When Li2CO3 (C2221) is calculated with PBE0, the net magnetic moment is 0.00 μB per formula unit.
We ran r²SCAN on TcP3 (Pnma) and found that its total magnetic moment is 0.00 μB per formula unit.
When RbNiSbF6 (P3) is calculated with LDA, the magnetic moment is 2.00 μB/formula unit.
When MoO3·H2O (Ama2) is calculated with r2SCAN+D4, the magnetic moment is 0.00 μB/formula unit.
We ran r2SCAN+rVV10 on Be4Te3Se (I-42m) and found that its total magnetic moment is 0.00 μB/formula unit.
When ScRh6P4 (P-6m2) is calculated with r²SCAN, the magnetic moment per formula unit is 0.00 μB.
We ran PBE+U on Sr5Ni2Cr3O14 (C2/m) (remark: another spin order may be lower) and found that its magnetic moment per formula unit is 4.01 μB.
When AcNbO4 (I4_1/a) is calculated with r2SCAN+rVV10, the total spin moment is 0.00 μB/formula unit.
We ran r²SCAN on cuprite Cu2O and found that its net magnetisation per formula unit is 0.00 μB.
When PuGa (P4/mmm) is calculated with v2-sregTM (remark: not the ground state), the magnetic moment per formula unit is 5.39 μB.
When URuSb (P-62m) is calculated with r²SCAN (remark: the magnetic order is undecided), the magnetic moment is 2.2 μB per formula unit.
When Ca5LaCo6N6 (C222) is calculated with r²SCAN, the magnetic moment is 0.00 μB per formula unit.
When L12 FePt3 (Pm-3m) is calculated with HSE (remark: not the ground state), the total magnetic moment is 5.31 μB/formula unit.
We ran revPBE on full-Heusler MnRh2Sn (remark: other calculations of this phase find no net moment) and found that its magnetic moment is 4.81 μB per formula unit.
We ran r²SCAN on Y4Ir7Ga6 (Im-3m) and found that its total magnetic moment is 0.00 μB/formula unit.
When BaCaBi (I4/mmm) is calculated with r2SCAN+rVV10, the magnetic moment is 0.00 μB/formula unit.
When LiInSn2Se4 (C2/m) is calculated with r2SCAN+rVV10, the magnetic moment is 0.00 μB/formula unit.
We ran r²SCAN on BaPd2Ag (R-3m) and found that its M_tot is 0.00 μB per formula unit.
When Mg3PtAu2In3 (P-62m) is calculated with GGA-PBE, the total magnetic moment is 0.00 μB per formula unit.
We ran PBE+U on Gd7Cu8Ge10 (Cmmm) (remark: another spin order may be lower) and found that its total magnetic moment is 49.60 μB/formula unit.
When HgCd3SnTe6 (Cc) is calculated with HSE, the total spin moment per formula unit is 0.00 μB.
When Sr2SnO4 (P4_2/ncm) is calculated with r2SCAN+rVV10, the net moment is 0.00 μB/formula unit.
We ran r²SCAN on Bi3SbS6 (P2_1/m) and found that its total spin moment per formula unit is 0.00 μB.
When K4RhO4 (I4/m) is calculated with r²SCAN, the total magnetic moment is 0.00 μB per formula unit.
We ran HSE on CuBe2GaS4 (I-42m) and found that its net moment is 0.00 μB/formula unit.
When Li2NiTiO4 (P2/m) is calculated with r2SCAN+U, the magnetic moment is 0.00 μB per formula unit.
When delafossite AgFeO2 (R-3m) is calculated with r2SCANh, the net moment per formula unit is 0.00 μB.
When MnCrF4 (C2/m) is calculated with r²SCAN, the net magnetisation per formula unit is 1.00 μB.
When SrLa2Au3Te3 (P-62m) is calculated with GGA-PBE, the net magnetic moment is 0.00 μB per formula unit.
When KRuMnAs2 (I-4m2) is calculated with GGA-PBE (remark: another spin order may be lower), the magnetic moment per formula unit is 2.35 μB.
When SnS (Pm-3m) is calculated with GGA-PBE, the magnetic moment per formula unit is 0.00 μB.
When Mn3CoGe2 (P-6m2) is calculated with r²SCAN, the net magnetic moment is 0.00 μB per formula unit.